C12H8Br2AgN4 (P-1), on the lattice of C12H8Br2CuN4; r²SCAN+D3(BJ) (remark: doubtful: a missing or small moment may come from starting with too little spin, or none); density of states within about 0.4 eV of the Fermi energy: 0.104 states/eV per atom
Mg5Ga4Ge (P4/mmm); DFT (r2SCAN); bandwidth of hyperbolic dispersion: 0.10 eV; average imaginary part of the interband relative permittivity (800–2500 nm): 26
NiMoO4·H2O (C2/c); r²SCAN+U shifted to the HSE06 gap; refractive index in the long-wavelength limit: 1.92; optical dielectric constant: 3.70; n(589 nm): 1.97; long-wavelength birefringence: 0.108; birefringence (λ = 589 nm): 0.117; constringence: 27
alumina (Pna21), sulfur substituting for oxygen, site 4a at 0.02 0.82 0.13, in the growth that favours it most; r²SCAN with HSE06 band edges (remark: further charges may be stable); E_form (E_F at midgap): 2.72 eV
TiPd2O6 (P-31m), on the lattice of ZrPd2O6; vdW-DF; G_H: 77.56 GPa; VRH-averaged elastic modulus E: 192.2 GPa; elastic modulus C11: 243.2 GPa; elastic modulus C12: 74.25 GPa; elastic modulus C13: 80.27 GPa
Mg16TcAs7N24 (Pm); r²SCANh; volume per atom: 12.0 A^3/atom
FeTaSiB glass (atomic ratio Fe:Ta:Si:B = 81:6:7:6); DFT (r2SCAN) (remark: a learned potential made the glass); density ρ: 8.173 g cm⁻³; CN_avg: 12.4; mean bond length ⟨d⟩: 2.577 Å; formation energy relative to the pure elements: 0.045 eV atom⁻¹
Hf6AlN (R-3); DFT (r2SCAN); CIELAB lightness L*: 77; a* value: 1; CIELAB b*: 5; colour coordinate C* (CIELAB): 5
SrRhCuSb2 (P4/nmm); DFT (r2SCAN); ratio of absorption cross-section to particle volume for a small sphere suspended in water at wavelengths of 400 to 700 nm: 22 μm²/μm³; ratio of absorption cross-section to particle volume for a small sphere suspended in water at wavelengths of 700 to 1350 nm: 5.8 μm²/μm³
Nb4Ru5In (P4/mmm); DFT (r2SCAN); G: 38.2 GPa; Young's modulus: 108 GPa; Poisson coefficient: 0.42; density ρ: 10.3 g cm⁻³; bulk modulus B: 221 GPa; universal elastic anisotropy (A_U): 9.7
TaPtSi (P-62m); DFT (r2SCAN); calculated energy band gap: 0.00 eV
Hf3Mn2Ru (Cmmm); DFT (r2SCAN); NN Hf–Mn separation: 2.73 Å; NN Hf–Ru separation: 2.79 Å
Ba2EuReO6 (I4/m); DFT (r2SCAN); Re quadrupolar coupling constant C_Q (absolute value): 58.0 MHz; position of the highest-frequency peak in the rhenium NQR spectrum: 17.4 MHz
Ba2InGaSe5 (Cmc21); r²SCAN+rVV10; enthalpy of formation: -1.50 eV atom⁻¹
MnNi3Pt (I4mm); DFT (r2SCAN) (remark: not the ground state); density of states within about 0.2 eV of the Fermi energy: 0.633 states/eV per atom; spin polarisation in the vicinity of the Fermi level: -54.04 %; largest local magnetic moment (spin contribution): 3.825 Bohr magnetons
ScAu2Sn (Fm-3m); DFT (r2SCAN); plasma energy ħω_p: 6.31 eV; Fermi velocity v_F (rms): 9.36 ×10⁵ m/s; ρ_0λ product: 11.7 ×10⁻¹⁶ Ω m²
BaLa2O4 (Fd-3m); r²SCAN + spin-orbit coupling; valence-band split-off energy: 0.031 eV; magnitude of the valence-band spin splitting: 0.00 meV; linear spin-splitting coefficient for holes: 0.00 eV Å; energy separation of the spin-split conduction bands: 0.00 meV; spin-splitting parameter α of the conduction band: 0.00 eV Å
Zr2ZnN (Cmcm); DFT (r2SCAN); ε_2^inter(0.5 eV): 43; ε_2^inter(0.75 eV): 39; ε_2^inter(1 eV): 31; ε_2^inter(1.25 eV): 27; ε_2^inter(1.5 eV): 24; ε_2^inter(2 eV): 23
ZrHSeCl (R3m); r²SCAN+rVV10; H quadrupolar coupling constant C_Q (absolute value): 0.047 MHz; position of the highest-frequency peak in the hydrogen NQR spectrum: 0.036 MHz; EFG V_zz (Se): -2.76 ×10²¹ V/m²; η of the EFG at Se: 0.00; EFG V_zz (Cl): 1.28 ×10²¹ V/m²; η of the EFG at Cl: 0.00
RbKAuSb (Ama2); hybrid DFT (HSE06); calculated minimum vertical gap between the valence and conduction bands: 1.65 eV; calculated band gap including spin-orbit coupling: 1.51 eV; calculated smallest same-k valence-to-conduction gap with SOC: 1.58 eV
KLiPuCl5 (C2/c); r²SCAN+U; Li quadrupolar coupling constant C_Q (absolute value): 0.027 MHz; position of the highest-frequency peak in the lithium NQR spectrum: 0.014 MHz
BaSr2NiO4 (C2/c); r²SCAN+rVV10; largest local magnetic moment (spin contribution): 1.379 Bohr magnetons
kilchoanite (tricalcium disilicate), (001) slab; DFT (r2SCAN); E_surf: 1.32 J/m²
Pb2Sn2HgS5 (Cm), +0.75% biaxial strain in the (010) plane; DFT (r2SCAN); lowest zone-centre optic mode frequency (negative when imaginary): 26.10 cm^-1
BaYAlS4 (P21/m); r²SCAN+rVV10; energy above hull (E_hull): 51 meV per atom; cohesive energy of the solid: 5.30 eV atom⁻¹; density ρ: 3.70 g cm⁻³
Fr2LaAgBr6 (Fm-3m); r²SCAN+rVV10; energy above hull (E_hull): 11 meV per atom; density ρ: 5.21 g cm⁻³; formation energy E_f calculated with spin–orbit coupling (SOC): -1.816 eV atom⁻¹
Ba13Nb14O42 (P-1); DFT (r2SCAN); density of states at the Fermi energy: 0.24 per eV per atom
Zr4MnRh3 (P4/mmm), hafnium substituting for zirconium (8-fold site), 1 in 16; DFT-PBEsol; ΔE_sub: -0.17 eV
Mg5PtAu2 (Pbam); DFT (r2SCAN); plasma energy ħω_p: 6.17 eV; Fermi velocity v_F (rms): 9.06 ×10⁵ m/s; ρ_0λ product: 12.4 ×10⁻¹⁶ Ω m²; lowest Drude plasma frequency: 5.90 eV; ħω_p (max): 6.32 eV; resistivity scaling figure of merit ρλ for the best axis: 11.8 ×10⁻¹⁶ Ω m²
cubic Ti3Sb, dilute Bi impurity; DFT (r2SCAN) (remark: it replaces Sb; with a chemical potential of -1.78 eV for the replaced atom); solution enthalpy referenced to the pure solute element: -0.72 eV
SrBrCl (Pnma); r²SCAN+rVV10; volume per atom: 29.2 A^3/atom
BeSiSb2(110) (I-42d), top layer Sb, then BeSi; r²SCAN+rVV10; E_surf: 0.96 J/m²